Simulation summary

[DFT (r2SCAN)] Au-In-Pd compound Au4In7Pd in P-43m: lowest optical phonon at the zone centre (negative if imaginary) = 11.19 cm⁻¹
[DFT (r2SCAN)] ZrTe in P-6m2, +0.75% uniaxial strain along [11-20]: lowest optical phonon at the zone centre (negative if imaginary) = 197.2 cm⁻¹